[r2SCAN] FeCoPd2 [P4/mmm, no. 123] (remark: metallic, and in good metals electrons carry most of the heat): bulk over shear modulus = 2.61, longitudinal sound speed = 5.19 km/s, transverse sound speed = 2.62 km/s, mean sound speed = 2.93 km/s, Debye temperature = 367 K, minimum lattice thermal conductivity = 1.0 W/(m K)
[r2SCAN+rVV10] C12H10Br2 [C2/c]: bulk over shear modulus = 2.13, longitudinal sound speed = 3.17 km/s, transverse sound speed = 1.70 km/s, mean sound speed = 1.90 km/s, Debye temperature = 260 K, minimum lattice thermal conductivity = 0.77 W/(m K)
[r2SCAN] Y2Rh2Ga [Immm, no. 71] (remark: metallic, and in good metals electrons carry most of the heat): bulk over shear modulus = 3.34, longitudinal sound speed = 4.60 km/s, transverse sound speed = 2.13 km/s, mean sound speed = 2.40 km/s, Debye temperature = 263 K, minimum lattice thermal conductivity = 0.67 W/(m K)
[r2SCAN] NiInCr4S8 [F-43m, no. 216]: bulk over shear modulus = 2.16, longitudinal sound speed = 5.86 km/s, transverse sound speed = 3.14 km/s, mean sound speed = 3.50 km/s, Debye temperature = 397 K, minimum lattice thermal conductivity = 0.98 W/(m K)
[r2SCAN] Rb4(O2)3 [Fdd2] (remark: metallic, and in good metals electrons carry most of the heat): bulk over shear modulus = 3.06, longitudinal sound speed = 3.24 km/s, transverse sound speed = 1.54 km/s, mean sound speed = 1.74 km/s, Debye temperature = 191 K, minimum lattice thermal conductivity = 0.48 W/(m K)
[r2SCAN] Fe2Co5 [C2/m] (remark: metallic, and in good metals electrons carry most of the heat): bulk over shear modulus = 1.77, longitudinal sound speed = 6.39 km/s, transverse sound speed = 3.62 km/s, mean sound speed = 4.03 km/s, Debye temperature = 536 K, minimum lattice thermal conductivity = 1.5 W/(m K)
[r2SCAN] Pt2Cu3 [R-3m, no. 166] (remark: metallic, and in good metals electrons carry most of the heat): bulk over shear modulus = 2.63, longitudinal sound speed = 4.63 km/s, transverse sound speed = 2.33 km/s, mean sound speed = 2.61 km/s, Debye temperature = 328 K, minimum lattice thermal conductivity = 0.92 W/(m K)
[r2SCAN] LaMgGa2Al2 [P-3m1, no. 164] (remark: metallic, and in good metals electrons carry most of the heat): bulk over shear modulus = 2.04, longitudinal sound speed = 4.87 km/s, transverse sound speed = 2.65 km/s, mean sound speed = 2.95 km/s, Debye temperature = 320 K, minimum lattice thermal conductivity = 0.75 W/(m K)
[r2SCAN] NdPd2O4 [I41/a, no. 88] (remark: metallic, and in good metals electrons carry most of the heat): bulk over shear modulus = 3.45, longitudinal sound speed = 5.32 km/s, transverse sound speed = 2.43 km/s, mean sound speed = 2.74 km/s, Debye temperature = 351 K, minimum lattice thermal conductivity = 1.0 W/(m K)
[r2SCAN] Ca2Ir2Pt [Immm] (remark: metallic, and in good metals electrons carry most of the heat): bulk over shear modulus = 2.61, longitudinal sound speed = 4.12 km/s, transverse sound speed = 2.07 km/s, mean sound speed = 2.33 km/s, Debye temperature = 252 K, minimum lattice thermal conductivity = 0.61 W/(m K)
[r2SCAN] BaGeIrO6 [P312, no. 149]: bulk over shear modulus = 2.45, longitudinal sound speed = 5.10 km/s, transverse sound speed = 2.62 km/s, mean sound speed = 2.94 km/s, Debye temperature = 358 K, minimum lattice thermal conductivity = 0.96 W/(m K)
[r2SCAN+rVV10] dipotassium triselenide (K2Se3) [Cmc21, no. 36]: bulk over shear modulus = 1.65, longitudinal sound speed = 3.21 km/s, transverse sound speed = 1.86 km/s, mean sound speed = 2.06 km/s, Debye temperature = 198 K, minimum lattice thermal conductivity = 0.40 W/(m K)